Ba5Ga5As [P-6m2] by DFT (r2SCAN) => interband ε2 (0.5 eV) 16, interband ε2 (0.75 eV) 11, interband ε2 (1 eV) 19, interband ε2 (1.25 eV) 25, interband ε2 (1.5 eV) 29, interband ε2 (2 eV) 18
Hf2N [R-3m] by DFT (r2SCAN) => interband ε2 (3 eV) 10, interband ε2 (5 eV) 5.2
AgZn3 [P63/mmc] by DFT (r2SCAN) => interband ε2 (0.5 eV) 26, interband ε2 (0.75 eV) 9.0, interband ε2 (1 eV) 7.8, interband ε2 (1.25 eV) 6.4, interband ε2 (1.5 eV) 5.6, interband ε2 (2 eV) 26
NiRhGe2 [Pmc21] by DFT (r2SCAN) => interband ε2 (0.5 eV) 25, interband ε2 (0.75 eV) 18, interband ε2 (1 eV) 22, interband ε2 (1.25 eV) 25, interband ε2 (1.5 eV) 26, interband ε2 (2 eV) 22